Computed values

Ag₃Ce₂LiS₆ (C2/m) / DFT (r2SCAN) / avg. Bader charge (Li): 0.91 e / avg. Bader charge (Ag): 0.49 e / avg. Bader charge (Ce): 1.93 e / avg. Bader charge (S): -1.04 e
Pb₂SrBaBr₈ (Pmmm) / r2SCAN+rVV10 / avg. Bader charge (Ba): 1.57 e / avg. Bader charge (Sr): 1.62 e / avg. Bader charge (Pb): 1.27 e / avg. Bader charge (Br): -0.72 e
SnCaSr₂S₄ (P2/m) / r2SCAN+rVV10 / avg. Bader charge (Sr): 1.51 e / avg. Bader charge (Ca): 1.53 e / avg. Bader charge (Sn): 1.06 e / avg. Bader charge (S): -1.40 e
La₂OS₂ (P2₁/c) / DFT (r2SCAN) / avg. Bader charge (La): 2.00 e / avg. Bader charge (O): -1.36 e / avg. Bader charge (S): -1.33 e
Zn₅Ru₅Y₂ (Pmmm) / DFT (r2SCAN) / avg. Bader charge (Y): 1.77 e / avg. Bader charge (Ru): -0.66 e / avg. Bader charge (Zn): -0.05 e
C₁₇H₁₅NS (P2₁) / r2SCAN+rVV10 / avg. Bader charge (C): 0.02 e / avg. Bader charge (H): 0.05 e / avg. Bader charge (N): -1.31 e / avg. Bader charge (S): 0.29 e
Zn₃Pt₁₂Ti (P4/mmm) / DFT (r2SCAN) / avg. Bader charge (Ti): 1.70 e / avg. Bader charge (Pt): -0.34 e / avg. Bader charge (Zn): 0.79 e
CaAg2Ga3 (C2/m) / DFT (r2SCAN) / avg. Bader charge (Ca): 1.39 e / avg. Bader charge (Ag): -0.53 e / avg. Bader charge (Ga): -0.11 e
Ag₃YbP₂S₈ (C2/c) / DFT (r2SCAN) / avg. Bader charge (Ag): 0.48 e / avg. Bader charge (Yb): 1.83 e / avg. Bader charge (P): 1.56 e / avg. Bader charge (S): -0.80 e
Pd₄Sc₃Ge₄ (Immm) / DFT (r2SCAN) / avg. Bader charge (Sc): 1.61 e / avg. Bader charge (Pd): -0.72 e / avg. Bader charge (Ge): -0.49 e
Ga₅Cu₃Ca₂ (Ibam) / DFT (r2SCAN) / avg. Bader charge (Ca): 1.39 e / avg. Bader charge (Cu): -0.53 e / avg. Bader charge (Ga): -0.24 e
BiCuS2 (R-3m) / r2SCAN+rVV10 / avg. Bader charge (Bi): 1.41 e / avg. Bader charge (Cu): 0.44 e / avg. Bader charge (S): -0.93 e